- rhombohedral Ga$_3$Ge$_2$H$_3$SiSr$_3$ (No. 146): DFT (PBEsol) formation energy -0.51 eV per atom
- tetragonal AlCuTi (No. 107): DFT (PBEsol) formation energy -0.30 eV per atom